With HISS, we obtain for Be3Hg2S2Te3 (Imm2) a cell volume V of 463.1 Å³, a number of atoms in the cell of 20 and a volume per atom of 23.15 Å³.